Calculated properties

Crystal, Space group, System, Functional, Remark, Result
Y6Co2Zn, Immm, "(101) surface, ending in half a plane of Zn over YCo", DFT-r2SCAN, -, tensile surface stress averaged over directions 0.7 N/m
Ti2NiF9, P-3m1, -, CHGNet 0.3.0 (machine-learned potential), -, shear modulus (Hill average) 32.90 GPa; Young's modulus (Hill average) 88.10 GPa; elastic constant C11 132.4 GPa; elastic constant C12 58.46 GPa; elastic constant C13 80.85 GPa; elastic constant C33 115.6 GPa
Dy₆Co₂Al, "Immm, #71", -, DFT-r2SCAN, -, elastic constant (C44) 30.4 GPa; elastic constant (C55) 26.0 GPa; elastic constant (C66) 30.9 GPa
Mg₂MnPd₅, "Pbam, #55", -, DFT-r2SCAN, -, volume 15 Å³/atom
Mn₂Ni, "I4₁/amd, #141", -, DFT-r2SCAN, -, resistivity times mean free path along worst axis 47.5 ×10⁻¹⁶ Ω m²
BiMg₂O₂(PO₄), "Cmcm, #63", positive charge carriers (holes), r2SCAN + SOC, -, highest power factor over relaxation time (300 K) 22 ×10¹⁰ W/(m K² s); highest power factor over relaxation time (600 K) 37 ×10¹⁰ W/(m K² s); highest power factor over relaxation time (900 K) 41 ×10¹⁰ W/(m K² s)
BaCuCmSe₃, "Cmcm, #63", -, r2SCAN+rVV10 shifted to the HSE06 gap, -, refractive index at 589 nm (along a) 2.90; refractive index at 589 nm (along b) 2.78; refractive index at 589 nm (along c) 2.91
Li₂PO₂N, "Cmc2₁, #36", -, DFT-HSE06, -, electronic permittivity 2.81; refractive index 1.68; birefringence 0.115; reflectance below the gap 0.064; electronic polarisability 5.12 Å³ per formula unit
Zr₅Ga₃O, "P6₃/mcm, #193", -, DFT-r2SCAN, -, phonon energy below which half of the resistivity at 77 K lies 9.7 meV
C₁₁H₂₀P₂O₃, "P1, #1", -, r2SCAN+D3(BJ), doubtful: the cell isn't fully relaxed, hole mass (harmonic mean over directions) 6.774 m_e; shear modulus (Hill average) 2.27 GPa; Young's modulus (Hill average) 6.22 GPa; Poisson's ratio (Hill average) 0.368
Ba₄AuZn, "P4/mmm, #123", -, DFT-PBEsol, without LO-TO splitting, highest zone-center phonon frequency 110 cm-1
AgSbBr₄, "C2/c, #15", -, r2SCAN+rVV10, -, calculated least direct gap with spin-orbit coupling 2.22 eV